Computed values

Within r²SCAN+rVV10 with HSE06 band edges, F on S's site in Ag2HgSnTe2S2 (C2) (in the growth that favours it most) (remark: further charges may be stable) is found to have a formation energy (charge +1, Fermi level at VBM) of 0.63 eV and a formation energy (charge -1, Fermi level at VBM) of 2.03 eV.
Al at the Mg position (AlMg) in orthorhombic MgCd₃Te₄ (Amm2) (Δμ at the growth limit of lowest defect ΔHf) was studied in r²SCAN+rVV10 with HSE06 band edges, where its formation energy (charge +1, Fermi level at VBM) equals -1.00 eV, its formation energy (charge 0, Fermi level at VBM) equals 0.89 eV and its formation energy (charge -1, Fermi level at VBM) equals 3.46 eV.
Within r²SCAN with HSE06 band edges, N at the O position (NO) in tetragonal CuBO₂ (I4̄2d) (Δμ at the growth limit of lowest defect ΔHf) is found to have a formation energy (charge -1, Fermi level at VBM) of 3.36 eV.
Ge at the P position (GeP) in alpha-FeP₄ (4e site at (0.07, 0.72, 0.86), most favorable growth conditions for the defect) was studied in r²SCAN with HSE06 band edges, where its formation energy (charge +1, Fermi level at VBM) equals 1.38 eV, its formation energy (charge 0, Fermi level at VBM) equals 0.92 eV and its formation energy (charge -1, Fermi level at VBM) equals 1.74 eV.
Within r²SCAN+rVV10 with HSE06 band edges, Cl at the S position (ClS) in monoclinic HfS₃ (P2₁/m) (2e site at (0.74, 0.25, 0.45), most favorable growth conditions for the defect) (remark: further charges may be stable) is found to have a formation energy (charge +1, Fermi level at VBM) of -0.24 eV and a formation energy (charge 0, Fermi level at VBM) of 1.63 eV.
Mg at the Al position (Mg_{Al}) in triclinic AlVO₄ (P1̄) (2i site, fractional coordinates 0.46, 0.38, 0.71, growth regime where this defect forms most readily) was studied in r²SCAN with HSE06 band edges (remark: further charges may be stable), where its formation energy (charge +1, Fermi level at VBM) equals 2.17 eV, its formation energy (charge 0, Fermi level at VBM) equals 1.90 eV and its formation energy (charge -1, Fermi level at VBM) equals 3.06 eV.
Within r²SCAN+rVV10 with HSE06 band edges, Zn on Cu's site in CuC2N3 (Cmcm) (in equilibrium with the phases into which the crystal would decompose) is found to have a formation energy (charge +1, Fermi level at VBM) of -1.09 eV, a formation energy (charge 0, Fermi level at VBM) of 1.34 eV and a formation energy (charge -1, Fermi level at VBM) of 4.15 eV.
A vacancy on the O sublattice (VO) in trigonal LaGeBO₅ (P3₁) (3a (0.01, 0.06, 0.11), allowed μi giving the lowest defect ΔHf) was studied in r²SCAN with HSE06 band edges (remark: further charges may be stable), where its formation energy (charge +2, Fermi level at VBM) equals -4.61 eV, its formation energy (charge +1, Fermi level at VBM) equals 0.13 eV and its formation energy (charge 0, Fermi level at VBM) equals 3.63 eV.
Within r²SCAN with HSE06 band edges, interstitial vanadium in wolframite-type InVO₄ (Δμ at the growth limit of lowest defect ΔHf) (remark: further charges may be stable) is found to have a formation energy (charge +4, Fermi level at VBM) of -7.39 eV, a formation energy (charge +3, Fermi level at VBM) of -5.48 eV, a formation energy (charge +2, Fermi level at VBM) of -3.33 eV and a formation energy (charge +1, Fermi level at VBM) of -1.04 eV.
Cr at the Si position (CrSi) in orthorhombic SiSe₂ (Δμ at the growth limit of lowest defect ΔHf) was studied in r²SCAN+rVV10 with HSE06 band edges (remark: further charges may be stable), where its formation energy (charge +1, Fermi level at VBM) equals 1.13 eV, its formation energy (charge 0, Fermi level at VBM) equals 1.45 eV, its formation energy (charge -1, Fermi level at VBM) equals 2.63 eV and its formation energy (charge -2, Fermi level at VBM) equals 5.76 eV.
A vacancy on the Pd sublattice (VPd) in orthorhombic Ca₂PdO₄ (Pbam) (μi fixed by the host's decomposition phases) was studied in r²SCAN with HSE06 band edges (remark: further charges may be stable), where its formation energy (charge +2, Fermi level at VBM) equals 5.97 eV, its formation energy (charge +1, Fermi level at VBM) equals 6.51 eV, its formation energy (charge 0, Fermi level at VBM) equals 5.75 eV, its formation energy (charge -1, Fermi level at VBM) equals 6.25 eV, its formation energy (charge -2, Fermi level at VBM) equals 7.90 eV and its formation energy (charge -3, Fermi level at VBM) equals 9.87 eV.
Interstitial Mg (Mgᵢ) in Y₂MgSe₄ spinel (Δμ at the growth limit of lowest defect ΔHf) was studied in r²SCAN+rVV10 with HSE06 band edges (remark: further charges may be stable), where its formation energy (charge +2, Fermi level at VBM) equals -2.73 eV, its formation energy (charge +1, Fermi level at VBM) equals -0.70 eV and its formation energy (charge 0, Fermi level at VBM) equals 1.43 eV.